formula  space group  theory  remark  result
cubic NiMn2Cr  Fm-3m  revTPSS  doubtful  volume of the unit cell 183.9 Å³; number of atoms in the cell 16; volume per atom 11.50 Å³
tetragonal GeHgSTe  P4/mmm  RPBE  -  volume of the unit cell 103.7 Å³; number of atoms in the cell 4
triclinic Mn2Si3O8  P-1  r²SCAN  -  volume of the unit cell 688.0 Å³; number of formula units Z 4
orthorhombic Bi2Ca2O7  Imma  r²SCAN  -  volume of the unit cell (44 atoms) 621.7 Å³
trigonal AlGa2In3Sb6  P3m1  PBE  -  volume of the unit cell 404.4 Å³; number of formula units Z 1
Ta2RuRhGaAl  Amm2  r²SCAN  -  volume of the unit cell (12 atoms) 181.5 Å³
orthorhombic VCuKRbSe4  F222  r2SCAN+rVV10  -  volume of the unit cell (Z = 8) 1773 Å³
La2AgAu3Sn4  P-4m2  r²SCAN  -  volume of the unit cell (10 atoms) 244.6 Å³; volume per atom 24.46 Å³
monoclinic RbAs2Cl8  C2/m  r2SCAN+rVV10  -  volume of the unit cell (Z = 2) 658.5 Å³
hexagonal Ni3W  P6_3/mmc  LDA  -  volume of the unit cell 89.67 Å³; number of atoms in the cell 8; volume per atom 11.21 Å³
tetragonal CdHgGeSe4  I-4  r2SCAN+rVV10  -  volume of the unit cell 369.9 Å³; number of formula units Z 2
monoclinic TiCr2Se4  C2/m  r²SCAN  -  volume of the unit cell (14 atoms) 284.5 Å³
Ta4Co5  I4/mmm  r²SCAN  -  volume of the unit cell (Z = 2) 248.4 Å³
monoclinic CuIr2Rh  C2/m  r²SCAN  -  volume of the unit cell 108.3 Å³; number of formula units Z 2; volume per atom 13.54 Å³
cubic CuMn4Zr  F-43m  SevenNet-l3i5 (machine-learned potential)  -  volume of the unit cell (24 atoms) 301.3 Å³
tetragonal CrTi4C4  I4/m  r²SCAN  -  volume of the unit cell 197.5 Å³; number of formula units Z 2
Ir2Ga2Si  P-3m1  PBEsol  -  volume of the unit cell (Z = 1) 75.55 Å³; volume per atom 15.11 Å³
orthorhombic Sc4P3S  Cmmm  PET-MAD-S 1.6 (machine-learned potential)  -  volume of the unit cell (16 atoms) 296.4 Å³; volume per atom 18.52 Å³
chalcopyrite lithium aluminum telluride  -  SevenNet-0 (machine-learned potential)  -  volume of the unit cell (16 atoms) 492.2 Å³; volume per atom 30.76 Å³
NaSbS3  Cmc21  rVV10  -  volume of the unit cell (20 atoms) 476.7 Å³
Pb2CdS2Se  P3m1  LAK  -  volume of the unit cell 160.5 Å³; number of formula units Z 1
BaPbW2O8  I-4  PBEsol  -  volume of the unit cell (24 atoms) 377.7 Å³
trigonal CoIrSrAs2  P3_221  PBE  -  volume of the unit cell (15 atoms) 293.0 Å³; volume per atom 19.53 Å³
ScWC2  P63/mmc  r²SCAN  -  volume of the unit cell 266.2 Å³; number of atoms in the cell 24